Simulation summary

Task: estimate the r²SCAN with spin–orbit coupling result for electrons in Cs(NH3)NH2 in Pnma.
Answer: Seebeck coefficient at 900 K (doping 1e+18 per cm³) -526 μV/K, Seebeck coefficient at 900 K (doping 1e+19 per cm³) -329 μV/K and Seebeck coefficient at 900 K (doping 1e+20 per cm³) -150 μV/K

Q: What does HSE06 with spin–orbit coupling give for holes in the valence band of PtAgF$_5$ in #15 (remark: The holes are so heavy that they may hop rather than move in bands, which the calculation assumes)?
A: The Seebeck coefficient at 900 K (doping 1e+18 per cm³) is 816 μV/K, the Seebeck coefficient at 900 K (doping 1e+19 per cm³) is 626 μV/K, the Seebeck coefficient at 900 K (doping 1e+20 per cm³) is 428 μV/K and the Seebeck coefficient at 900 K (doping 1e+21 per cm³) is 228 μV/K.

Task: estimate the HSE06 with spin–orbit coupling result for electrons in the conduction band of Cr$_2$Ag$_2$O$_7$ in #2.
Answer: Seebeck coefficient at 900 K (doping 1e+18 per cm³) -808 μV/K, Seebeck coefficient at 900 K (doping 1e+19 per cm³) -610 μV/K, Seebeck coefficient at 900 K (doping 1e+20 per cm³) -411 μV/K and Seebeck coefficient at 900 K (doping 1e+21 per cm³) -213 μV/K

Q: What does HSE06 with spin–orbit coupling give for electrons in the conduction band of TiPb$_3$O$_6$ in #36?
A: The Seebeck coefficient at 900 K (doping 1e+18 per cm³) is -608 μV/K, the Seebeck coefficient at 900 K (doping 1e+19 per cm³) is -411 μV/K, the Seebeck coefficient at 900 K (doping 1e+20 per cm³) is -222 μV/K and the Seebeck coefficient at 900 K (doping 1e+21 per cm³) is -69 μV/K.

Q: What does r²SCAN with spin–orbit coupling give for electrons in the conduction band of pyrargyrite Ag$_3$SbS$_3$ in #161 (remark: The undoped crystal's own electrons and holes change the coefficient by 10 μV/K or more up to 10¹⁸ per cm³ at 900 K, and the second set's often at heavier doping and lower temperature too. Those values hang on the gap, and on giving electrons and holes the same relaxation time. r2SCAN usually makes a gap too narrow. HSE06 gives these bands a gap of 1.44 eV)?
A: The Seebeck coefficient at 900 K (doping 1e+18 per cm³) is -585 μV/K, the Seebeck coefficient at 900 K (doping 1e+19 per cm³) is -479 μV/K, the Seebeck coefficient at 900 K (doping 1e+20 per cm³) is -286 μV/K and the Seebeck coefficient at 900 K (doping 1e+21 per cm³) is -114 μV/K.

Task: estimate the HSE06 with spin–orbit coupling result for holes in SrBiO2(NO3) in Cm.
Answer: Seebeck coefficient at 900 K (doping 1e+18 per cm³) 730 μV/K, Seebeck coefficient at 900 K (doping 1e+19 per cm³) 532 μV/K, Seebeck coefficient at 900 K (doping 1e+20 per cm³) 334 μV/K and Seebeck coefficient at 900 K (doping 1e+21 per cm³) 146 μV/K

Q: What does HSE06 with spin–orbit coupling give for holes in NaLiS in P4/nmm?
A: The Seebeck coefficient at 900 K (doping 1e+18 per cm³) is 802 μV/K, the Seebeck coefficient at 900 K (doping 1e+19 per cm³) is 603 μV/K, the Seebeck coefficient at 900 K (doping 1e+20 per cm³) is 405 μV/K and the Seebeck coefficient at 900 K (doping 1e+21 per cm³) is 212 μV/K.

Q: What does HSE06 with spin–orbit coupling give for electrons in the conduction band of ordered In$_{0.25}$Al$_{0.75}$N in #8?
A: The Seebeck coefficient at 900 K (doping 1e+18 per cm³) is -467 μV/K, the Seebeck coefficient at 900 K (doping 1e+19 per cm³) is -273 μV/K and the Seebeck coefficient at 900 K (doping 1e+20 per cm³) is -108 μV/K.

Task: estimate the HSE06 with spin–orbit coupling result for holes in the valence band of NbLiO$_2$ in #194.
Answer: Seebeck coefficient at 900 K (doping 1e+18 per cm³) 611 μV/K, Seebeck coefficient at 900 K (doping 1e+19 per cm³) 414 μV/K, Seebeck coefficient at 900 K (doping 1e+20 per cm³) 224 μV/K and Seebeck coefficient at 900 K (doping 1e+21 per cm³) 91 μV/K

Q: What does HSE06 with spin–orbit coupling give for electrons in the conduction band of NaCaSiO$_4$H in #4?
A: The Seebeck coefficient at 900 K (doping 1e+18 per cm³) is -539 μV/K, the Seebeck coefficient at 900 K (doping 1e+19 per cm³) is -342 μV/K and the Seebeck coefficient at 900 K (doping 1e+20 per cm³) is -160 μV/K.

Q: What does HSE06 with spin–orbit coupling give for holes in the valence band of SnSrSi$_3$O$_9$ in #188?
A: The Seebeck coefficient at 900 K (doping 1e+18 per cm³) is 791 μV/K, the Seebeck coefficient at 900 K (doping 1e+19 per cm³) is 593 μV/K, the Seebeck coefficient at 900 K (doping 1e+20 per cm³) is 394 μV/K and the Seebeck coefficient at 900 K (doping 1e+21 per cm³) is 195 μV/K.

Task: estimate the r²SCAN with spin–orbit coupling result for electrons in the conduction band of ordered SbTe$_{0.5}$S$_{2.5}$ in #63 (remark: The undoped crystal's own electrons and holes change the coefficient by 10 μV/K or more up to 10¹⁸ per cm³ at 600 K and up to 10¹⁹ at 900 K, and the second set's often at heavier doping and lower temperature too. Those values hang on the gap, and on giving electrons and holes the same relaxation time. r2SCAN usually makes a gap too narrow).
Answer: Seebeck coefficient at 900 K (doping 1e+18 per cm³) -224 μV/K, Seebeck coefficient at 900 K (doping 1e+19 per cm³) -259 μV/K, Seebeck coefficient at 900 K (doping 1e+20 per cm³) -199 μV/K and Seebeck coefficient at 900 K (doping 1e+21 per cm³) -21 μV/K